DFT results

V2Ni3 in Cmcm; HSEsol (remark: other calculations of this phase find no net moment); magnetic moment: 3.46 μB/formula unit
Be3SiP2S2 in P-4m2; r²SCANh; net magnetic moment: 0.00 μB/formula unit
C24H38N4NiO4P2S4 in P-1; r²SCAN+rVV10; net magnetic moment: 2.00 μB/formula unit
barium indium nickel oxide Ba2InNiO5 in Fmmm; DFT-r2SCAN (remark: another spin order may be lower); M_tot: 1.97 μB per formula unit